First-principles data

We ran DFT (r2SCAN) on Fe2Ni7 (P-31m) and found that its E above hull is 79 meV/atom, its atomization energy per atom is 4.69 eV/atom, its density of states at the Fermi level is 0.78 per eV per atom, its unrenormalized Sommerfeld coefficient γ0 is 16.65 mJ/(mol K²) and its mass per unit volume is 8.91 g/cm3.
When La3Sn4Bi (I4/mcm) is calculated with DFT (r2SCAN), the E above hull is 27 meV/atom, the atomization energy per atom is 4.24 eV/atom, the density of states at the Fermi level is 0.62 per eV per atom, the unrenormalized Sommerfeld coefficient γ0 is 11.68 mJ/(mol K²), the mass per unit volume is 7.49 g/cm3 and the energy of formation including the spin-orbit interaction is -0.847 eV/atom.
We ran DFT (r2SCAN) on CsCl-type TmCd (Pm-3m) and found that its E above hull is 0.0 meV/atom, its density of states at the Fermi level is 0.67 per eV per atom, its unrenormalized Sommerfeld coefficient γ0 is 3.18 mJ/(mol K²) and its mass per unit volume is 9.47 g/cm3.
We ran DFT (r2SCAN) on δ-NbNi3 and found that its E above hull is 0.0 meV/atom, its atomization energy per atom is 5.38 eV/atom, its density of states at the Fermi level is 0.63 per eV per atom, its unrenormalized Sommerfeld coefficient γ0 is 5.96 mJ/(mol K²) and its mass per unit volume is 9.28 g/cm3.
When Ta4Nb3Rh (P4/mmm) is calculated with DFT (r2SCAN), the E above hull is 56 meV/atom, the atomization energy per atom is 7.22 eV/atom, the density of states at the Fermi level is 1.00 per eV per atom, the unrenormalized Sommerfeld coefficient γ0 is 18.88 mJ/(mol K²), the mass per unit volume is 13.16 g/cm3 and the energy of formation including the spin-orbit interaction is -0.152 eV/atom.
When Sc2AuIn (Fm-3m, #225) is calculated with DFT (r2SCAN), the E above hull is 59 meV/atom, the atomization energy per atom is 4.13 eV/atom, the density of states at the Fermi level is 0.56 per eV per atom, the unrenormalized Sommerfeld coefficient γ0 is 5.28 mJ/(mol K²), the mass per unit volume is 7.97 g/cm3 and the energy of formation including the spin-orbit interaction is -0.675 eV/atom.
We ran DFT (r2SCAN) on SrNiCuGe2 (I-4m2, #119) and found that its E above hull is 24 meV/atom, its atomization energy per atom is 4.06 eV/atom, its density of states at the Fermi level is 0.53 per eV per atom, its unrenormalized Sommerfeld coefficient γ0 is 6.25 mJ/(mol K²) and its mass per unit volume is 6.54 g/cm3.
We ran DFT (r2SCAN) on ScRhCuGa (F-43m) and found that its E above hull is 107 meV/atom, its atomization energy per atom is 4.67 eV/atom, its density of states at the Fermi level is 0.53 per eV per atom, its unrenormalized Sommerfeld coefficient γ0 is 5.00 mJ/(mol K²) and its mass per unit volume is 7.88 g/cm3.